Computed values

r²SCAN+U+rVV10 gives CrO(PO4) [P-1] an average QTAIM charge of Cr of 2.21 e, an average QTAIM charge of P of 3.90 e and an average QTAIM charge of O of -1.22 e.
hybrid DFT (HSE06) predicts that ZrSn3O8 [P-421m] has a calculated lowest direct bandgap of 3.43 eV.
DFT (r2SCAN) predicts that Cs2Rb4Be2O5 [C2/m] has a DOS effective mass md* of the conduction band of 0.39 m_0, an effective density of states in the conduction band at 300 K of 6.2e+18 cm⁻³, an energy separation to the next conduction band of 1.19 eV, a hole mass of 14 m_0, a valence-band density-of-states effective mass of 11 m_0 and a NV (300 K) of 9e+20 cm⁻³.
DFT (r2SCAN) gives Sc2CoNi3 [R-3m] a 400–700 nm absorption cross section per volume of a sphere in water in the small-particle limit of 16 μm²/μm³ and a 700–1350 nm absorption cross section per volume of a sphere in water in the small-particle limit of 3.9 μm²/μm³.
DFT (r2SCAN) predicts that Mg3ZrCo8 [P3m1] has a magnetic moment per atom of 1.00 μ_B/atom.
r²SCAN+rVV10 gives LaAg2Bi2 [Cmcm] (remark: metallic, and in good metals electrons carry most of the heat) a ratio of bulk to shear moduli (K/G) of 2.17, a longitudinal sound velocity of 3.25 km/s, a S-wave velocity VS of 1.74 km/s, an average sound velocity of 1.94 km/s, a TD of 196 K and a glass limit of κ_lat of 0.43 W/mK.
r²SCAN+U predicts that CrTcF6 [C2/m] has an electron band mass of 1.20 m_0.
DFT (r2SCAN) predicts that Ba2In15Sn2 [R-3m] has a 400–700 nm absorption cross section per volume of a sphere in water in the small-particle limit of 7.2 μm²/μm³ and a 700–1350 nm absorption cross section per volume of a sphere in water in the small-particle limit of 1.9 μm²/μm³.
DFT (r2SCAN) predicts that L21 TaCo2Al ((001) biaxial strain, ε∥ = +1%, ε⊥ = 0) has a magnetic moment per atom of 0.50 μ_B/atom. Experimentally, unstrained TaCo2Al (L2_1, Fm-3m) has a saturation moment per atom of 0.375 μB.
DFT (r2SCAN) gives CaMgAu4 [P6/mmm] a 400–700 nm absorption cross section per volume of a sphere in water in the small-particle limit of 33 μm²/μm³ and a 700–1350 nm absorption cross section per volume of a sphere in water in the small-particle limit of 5.7 μm²/μm³.
DFT (r2SCAN) predicts that CuAuZn2 [I4/mmm] has a copper 3d occupation number per atom of 9.8, a mean energy of the filled copper 3d states measured from the Fermi level of -3.13 eV, a gold 5d occupation number per atom of 9.8, a mean energy of the filled gold 5d states measured from the Fermi level of -5.50 eV, a zinc 3d occupation number per atom of 10 and a mean energy of the filled zinc 3d states measured from the Fermi level of -7.89 eV.
DFT (r2SCAN) predicts that Sc2Rh2In3 [C2/m] has an electronic density of states at the Fermi level N(EF) of 0.47 per eV per atom.
MACE-MPA-0 (machine-learned potential) predicts that MoP2 [Cmc2_1] has an atomic volume of 14.3 Å^3/atom.
hybrid DFT (HSE06) gives C6H6N4O8 [P-1] a calculated lowest direct bandgap of 4.63 eV and a calculated band-gap energy (incl. SOC) of 4.55 eV.
SevenNet-0+D3(BJ) (machine-learned potential) gives Rb2CaMgF6 [Fm-3m] (at 3 GPa) a lowest Γ-point phonon frequency excluding acoustic modes (imaginary reported as negative) of 70.09 cm⁻¹.
hybrid DFT (HSE06) gives CsAcSe2 [P6_3/mmc] a D_calc of 5.551 g/cm3, a mean nearest-neighbor separation of 3.272 Å, a unit-cell edge length a of 4.614 Å, a lattice parameter c of 16.80 Å and an average Se-site bond length (3 nearest neighbors) of 3.134 Å.
MACE-MPA-0 (machine-learned potential) predicts that Ba5TaNb3O15 [P3m1] has a B0 of 109 GPa.
DFT (r2SCAN) gives Na2SnTeO6 [P2_1/c] (calculated at 600 K) an ω at 50% κph accumulation (100 nm grains) of 89 cm⁻¹ and an ω at 90% κph accumulation (100 nm grains) of 362 cm⁻¹.
DFT (r2SCAN) predicts that alforsite (Ba5(PO4)3Cl) has a splitting of the top two valence bands of 0.00 eV.
DFT (LDA) gives MoAl5 [C2/c] a density of states within about 0.4 eV of the Fermi energy of 0.270 states/eV per atom.
r²SCAN+rVV10 gives orthorhombic V3B4(001) on orthorhombic TiGe2(111) an interface separation energy of 3.65 J/m², a shortest interatomic distance across the interface of 2.19 Å and a contact potential Vc of -0.44 eV.
DFT (r2SCAN) predicts that Mn2NiGe [P4/mmm] has a nearest-neighbour Mn–Ge distance of 2.63 Å and a nearest-neighbour Mn–Ni distance of 2.63 Å.
r²SCAN+rVV10 gives Mg5Te4S [P3m1] a vibrational contribution to the free energy at 50 K of 31 meV/atom, a vibrational contribution to the free energy at 100 K of 26 meV/atom, a vibrational contribution to the free energy at 200 K of 4 meV/atom, a vibrational contribution to the free energy at 298 K of -29 meV/atom, a vibrational contribution to the free energy at 600 K of -171 meV/atom and a vibrational contribution to the free energy at 1000 K of -418 meV/atom.
PBEsol+SOC gives Ba2GdSbO6 [Fm-3m] a largest on-site spin moment of 6.716 μB and a largest absolute orbital contribution to an atom's magnetic moment of 0.016 μB.
DFT (r2SCAN) predicts that ScTa2C3 [Immm] has a scandium 3d occupation number per atom of 1.9, a tantalum 5d occupation number per atom of 3.6, a carbon 2p occupation number per atom of 3.4 and a mean energy of the filled carbon 2p states measured from the Fermi level of -3.86 eV.
DFT (r2SCAN) gives Sc8P3Te3S [R-3m] a maximum ρλ over the transport axes of 75.5 ×10⁻¹⁶ Ω m².
DFT (PBEsol) gives TiTa2Cu [P4mm] a calculated band-gap energy of 0.00 eV.
DFT (r2SCAN) gives CaPtAgAl5 [Imm2] a 400–700 nm absorption cross section per volume of a sphere in water in the small-particle limit of 12 μm²/μm³ and a 700–1350 nm absorption cross section per volume of a sphere in water in the small-particle limit of 5.2 μm²/μm³.
DFT (r2SCAN) gives MgZn3S2Se2 [R3m] ([0001] axis strained uniaxially by -0.5%) (remark: without LO-TO splitting) an ω_max(Γ) of 383 cm⁻¹.
DFT (LDA) gives K2Na2SeTe [P4mm] an enthalpy of formation of -1.15 eV atom⁻¹.
DFT (r2SCAN) gives Ca2B5O9Br [Pnn2] an elastic stiffness C11 of 138 GPa, an elastic stiffness C12 of 14.0 GPa, an elastic stiffness C13 of 44.9 GPa, an elastic stiffness C22 of 129 GPa, an elastic stiffness C23 of 54.3 GPa and an elastic stiffness C33 of 208 GPa.
HSE06 + spin-orbit coupling gives a Ga0.4375Al0.5625N/Al0.8125In0.1875N heterostructure on a (0001) GaN substrate a conduction-band offset (Al0.8125In0.1875N minus Ga0.4375Al0.5625N) of -0.375 eV and a calculated band gap of Ga0.4375Al0.5625N of 4.217 eV.